Computed values

We ran DFT-r2SCAN on Ra₂YOsO₆ in Fm3̄m and found that its EFG asymmetry parameter η at the O site is 0.03, its size of the O NMR quadrupolar coupling CQ is 3.51 MHz and its max. NQR freq. (O) is 1.05 MHz.
When hcp La in P63/mmc is calculated with DFT-r2SCAN, the EFG asymmetry parameter η at the La site is 0.00.
We ran DFT-r2SCAN on Mn₃RhPt₄ in Cmmm and found that its EFG asymmetry parameter η at the Rh site is 0.69.
When the 121Sb Mössbauer spectrum of Sc5Sb in P-62m is calculated with DFT-r2SCAN, the EFG asymmetry parameter η at the Sb site is 0.00.
When Mg₅NiPt₄ in P4/mmm is calculated with DFT-r2SCAN, the EFG asymmetry parameter η at the Ni site is 0.00.
When Pt₆AgZn in P4/mmm is calculated with DFT-r2SCAN, the EFG asymmetry parameter η at the Ag site is 0.00, the principal EFG component Vzz at the Zn site is -0.76 ×10²¹ V/m², the EFG asymmetry parameter η at the Zn site is 0.00, the size of the Zn NMR quadrupolar coupling CQ is 2.24 MHz and the max. NQR freq. (Zn) is 0.672 MHz.
When ErPt₂Si₂ in I4/mmm is calculated with DFT-r2SCAN, the EFG asymmetry parameter η at the Si site is 0.00.
When LaCu₃Ni₄O₁₂ in Im3̄ is calculated with r²SCAN+U, the EFG asymmetry parameter η at the Ni site is 0.00, the size of the Ni NMR quadrupolar coupling CQ is 5.21 MHz, the max. NQR freq. (Ni) is 2.60 MHz, the principal EFG component Vzz at the O site is -14.2 ×10²¹ V/m², the EFG asymmetry parameter η at the O site is 0.11 and the size of the O NMR quadrupolar coupling CQ is 8.82 MHz.